First-principles data

With r²SCAN+rVV10, we obtain for a random alloy of B0.929Sb0.071N (space group P21/m) (remark: The cell didn't keep the structure that is given, since its atoms moved up to 1.6 Å from their sites, the atoms of one kind of site moved 0.34 Å together and it was strained by 21%, so its values are those of a distorted form) a mean B–N bond distance in the given structure of 1.45 Å and a mean Sb–N bond distance in the given structure of 2.01 Å.